First-principles data

Compound & Symmetry & Method & Result \\
\hline
Al4SnS7 & Pc & r2SCAN & nearest neighbours (Al–S) 2.20 Å; nearest neighbours (Sn–S) 2.65 Å \\
Pt2MgSr8 & No. 12 & r2SCAN & nearest neighbours (Sr–Pt) 3.17 Å; nearest neighbours (Sr–Mg) 3.63 Å \\
Sr2Pt4SnSi3 & P-4m2 & r2SCAN & nearest neighbours (Pt–Si) 2.43 Å; nearest neighbours (Pt–Sn) 2.62 Å; nearest neighbours (Sr–Pt) 3.30 Å \\
Cs3La2ScSe6 & C2/m & r2SCAN+rVV10 & nearest neighbours (Sc–Se) 2.78 Å; nearest neighbours (La–Se) 3.01 Å; nearest neighbours (Cs–Se) 3.54 Å \\
Sc5MgCu4 & P4/mmm & r2SCAN & nearest neighbours (Sc–Cu) 2.76 Å; nearest neighbours (Mg–Mg) 3.24 Å \\
SnMn2K3Br9 & No. 164 & r2SCAN+U+rVV10 & nearest neighbours (Mn–Br) 2.63 Å; nearest neighbours (Sn–Br) 2.88 Å; nearest neighbours (K–Br) 3.58 Å \\
GaInCuAgSe4 & No. 82 & r2SCAN+rVV10 & nearest neighbours (Cu–Se) 2.41 Å; nearest neighbours (Ga–Se) 2.42 Å; nearest neighbours (In–Se) 2.61 Å; nearest neighbours (Ag–Se) 2.62 Å \\
TiBr2 & P63mc & r2SCAN+U+rVV10 & nearest neighbours (Ti–Br) 2.71 Å \\